Calculated properties

r2SCAN+U gives CdNiRhF6 (P-31c) an effective DOS N_v (T = 300 K) of 2.8e+20 cm⁻³, a separation of the two highest valence bands in the VBM spin channel of 0.00 eV and an absolute energy difference between the majority- and minority-spin VBMs of 0.56 eV.
r2SCAN+U+rVV10 gives MnSrNa₂Cl₆ (R3, #146) an effective DOS N_v (T = 300 K) of 9.5e+20 cm⁻³, a separation of the two highest valence bands in the VBM spin channel of 0.00 eV and an absolute energy difference between the majority- and minority-spin VBMs of 0.81 eV.
r2SCAN meta-GGA predicts that Pd₂AgF₆ (C2/m, #12) has an effective DOS N_v (T = 300 K) of 9.5e+19 cm⁻³, a separation of the two highest valence bands in the VBM spin channel of 0.16 eV and an absolute energy difference between the majority- and minority-spin VBMs of 0.05 eV.
r2SCAN+U gives NpSc₂NiO₈ (C2/m, #12) an effective DOS N_v (T = 300 K) of 1.6e+20 cm⁻³, a separation of the two highest valence bands in the VBM spin channel of 0.31 eV and an absolute energy difference between the majority- and minority-spin VBMs of 0.02 eV.
r2SCAN+U+rVV10 predicts that CrSr₂Cl₆ (P2₁/c, #14) has an effective DOS N_v (T = 300 K) of 6.7e+20 cm⁻³, a separation of the two highest valence bands in the VBM spin channel of 0.00 eV and an absolute energy difference between the majority- and minority-spin VBMs of 2.42 eV.
r2SCAN+U predicts that TlHg2UF6 (Fm-3m) has an effective DOS N_v (T = 300 K) of 3.3e+20 cm⁻³, a separation of the two highest valence bands in the VBM spin channel of 0.23 eV and an absolute energy difference between the majority- and minority-spin VBMs of 0.07 eV.
r2SCAN meta-GGA gives Np3Se5 (Pnma) an effective DOS N_v (T = 300 K) of 6.9e+19 cm⁻³, a separation of the two highest valence bands in the VBM spin channel of 0.00 eV and an absolute energy difference between the majority- and minority-spin VBMs of 0.52 eV.
r2SCAN+rVV10 predicts that PdNaH₂F₈ (P1̄, #2) has an effective DOS N_v (T = 300 K) of 7.2e+20 cm⁻³, a separation of the two highest valence bands in the VBM spin channel of 0.12 eV and an absolute energy difference between the majority- and minority-spin VBMs of 0.15 eV.
r2SCAN meta-GGA predicts that ZrPu₃Rb₂O₁₂ (Cm, #8) has an effective DOS N_v (T = 300 K) of 3.9e+20 cm⁻³, a separation of the two highest valence bands in the VBM spin channel of 0.10 eV and an absolute energy difference between the majority- and minority-spin VBMs of 1.12 eV.
r2SCAN meta-GGA gives Pu₃YK₄O₁₂ (I4/mmm, #139) an effective DOS N_v (T = 300 K) of 3.6e+20 cm⁻³, a separation of the two highest valence bands in the VBM spin channel of 0.25 eV and an absolute energy difference between the majority- and minority-spin VBMs of 1.48 eV.
r2SCAN meta-GGA gives Na2PuO2Cl4 (C2/m) an effective DOS N_v (T = 300 K) of 8.5e+19 cm⁻³, a separation of the two highest valence bands in the VBM spin channel of 0.22 eV and an absolute energy difference between the majority- and minority-spin VBMs of 0.37 eV.
r2SCAN meta-GGA predicts that YbBa₂SbO₆ (Fm3̄m, #225) has an effective DOS N_v (T = 300 K) of 2.4e+20 cm⁻³, a separation of the two highest valence bands in the VBM spin channel of 0.06 eV and an absolute energy difference between the majority- and minority-spin VBMs of 0.48 eV.